DFT results

ReB2 (P63/mmc) by r2SCAN -> cell volume V 106.6 Å³, number of formula units Z 4, volume per atom 8.880 Å³
lonsdaleite (C) by PBE+D3(BJ) -> cell volume V 22.55 Å³, number of atoms in the cell 4, volume per atom 5.639 Å³
PdNi (R-3m, rhombohedral) by EAM (force field) -> cell volume V (hexagonal axes, 6 atoms) 79.22 Å³, volume per atom 13.20 Å³
Ti3Tl2B4 (R-3m) by r2SCAN -> cell volume V (hexagonal axes) 349.1 Å³, number of atoms in the cell 27